Simulation summary

Within PBEsol+DMFT, AgNiS2 [P63/mmc] is found to have a linear specific heat coefficient γ of 7.256 mJ/(mol K²).